Simulation summary

NbTiGe (#46) | PBEsol+DMFT | electronic specific heat coefficient: 5.235 mJ/(mol K²)
C5H6O6U (P21/c) | r2SCAN+rVV10 | 50 K vibrational entropy: 32 J/(mol K) | 100 K vibrational entropy: 83 J/(mol K) | 200 K vibrational entropy: 171 J/(mol K) | 298 K vibrational entropy: 243 J/(mol K) | 600 K vibrational entropy: 419 J/(mol K) | 1000 K vibrational entropy: 590 J/(mol K)
Zn4Ag2Sr3 (#12) | r2SCAN meta-GGA | distance to the convex hull: 14 meV atom⁻¹ | cohesive energy per atom: 2.15 eV/atom | density of states at the Fermi level: 0.66 per eV per atom | γ_band: 14.04 mJ/(mol K²) | ρ: 5.31 g/cm³
HfCs2S3 (#63) | r2SCAN+rVV10 | isochoric heat capacity CV at T = 50 K: 69.6 J/(mol K) | isochoric heat capacity CV at T = 100 K: 103.2 J/(mol K) | isochoric heat capacity CV at T = 200 K: 131.4 J/(mol K) | isochoric heat capacity CV at T = 298 K: 140.4 J/(mol K) | isochoric heat capacity CV at T = 600 K: 147.0 J/(mol K) | isochoric heat capacity CV at T = 1000 K: 148.8 J/(mol K)
magnesium germanium nitride (MgGeN2) (#156) | r2SCAN meta-GGA | lowest zone-centre optic mode frequency (negative when imaginary): 164.6 1/cm | average linear thermal expansion coefficient at room temperature: 4.938 10⁻⁶/K | α⊥c(300 K): 5.497 10⁻⁶/K | αc at room temperature: 3.819 10⁻⁶/K | Gruneisen gamma at room temperature: 0.899 | heat capacity at room temperature under constant pressure: 69.36 J/(mol K)
PdMgSc (#63) | r2SCAN meta-GGA | distance to the convex hull: 2 meV atom⁻¹ | cohesive energy per atom: 3.90 eV/atom | density of states at the Fermi level: 0.68 per eV per atom | γ_band: 4.83 mJ/(mol K²) | ρ: 5.13 g/cm³
In2Rh3Mn (#65) | r2SCAN meta-GGA | distance to the convex hull: 14 meV atom⁻¹ | cohesive energy per atom: 4.58 eV/atom | density of states at the Fermi level: 0.21 per eV per atom | γ_band: 2.94 mJ/(mol K²) | ρ: 10.48 g/cm³
Fe2V3(110) (#123), 4.1 Å film | PBEsol+DMFT | electronic specific heat coefficient: 18.210 mJ/(mol K²)
chalcopyrite copper indium sulfide (CuInS2) | r2SCAN meta-GGA | average linear thermal expansion coefficient at room temperature: 8.366 10⁻⁶/K | Gruneisen gamma at room temperature: 1.006 | heat capacity at room temperature under constant pressure: 92.28 J/(mol K) | absolute entropy at 298.15 K: 133.32 J/(mol K)
SrCa3Mn8O16 (Pm) | r2SCAN+U, quasi-harmonic to first order, at constant pressure, with the electrons' part, if any | CP (r²SCAN+U, T = 300 K): 557 J/(mol K)
SnV2TiO (#63) | PBEsol+DMFT | electronic specific heat coefficient: 10.215 mJ/(mol K²)
Pd6NiTa2 (#69) | r2SCAN meta-GGA | distance to the convex hull: 98 meV atom⁻¹ | cohesive energy per atom: 5.36 eV/atom | density of states at the Fermi level: 0.73 per eV per atom | γ_band: 15.57 mJ/(mol K²) | ρ: 12.98 g/cm³ | formation energy E_f calculated with spin–orbit coupling (SOC): -0.341 eV/atom
CuZrSi (#129) | r2SCAN meta-GGA | distance to the convex hull: 0.0 meV atom⁻¹ | cohesive energy per atom: 5.46 eV/atom | density of states at the Fermi level: 0.36 per eV per atom | γ_band: 2.52 mJ/(mol K²) | ρ: 6.50 g/cm³
GaSrH5 (#62) | r2SCAN meta-GGA | isochoric heat capacity CV at T = 50 K: 26.6 J/(mol K) | isochoric heat capacity CV at T = 100 K: 44.8 J/(mol K) | isochoric heat capacity CV at T = 200 K: 69.3 J/(mol K) | isochoric heat capacity CV at T = 298 K: 90.3 J/(mol K) | isochoric heat capacity CV at T = 600 K: 129.5 J/(mol K) | isochoric heat capacity CV at T = 1000 K: 152.6 J/(mol K)
K2Rb3As4 (#12) | r2SCAN+rVV10 | distance to the convex hull: 3 meV atom⁻¹ | cohesive energy per atom: 2.41 eV/atom | density of states at the Fermi level: 0.24 per eV per atom | γ_band: 5.22 mJ/(mol K²) | ρ: 3.47 g/cm³
Sn2PdBa3O9 (#164) | r2SCAN meta-GGA | 50 K vibrational entropy: 26 J/(mol K) | 100 K vibrational entropy: 102 J/(mol K) | 200 K vibrational entropy: 253 J/(mol K) | 298 K vibrational entropy: 370 J/(mol K) | 600 K vibrational entropy: 608 J/(mol K) | 1000 K vibrational entropy: 792 J/(mol K)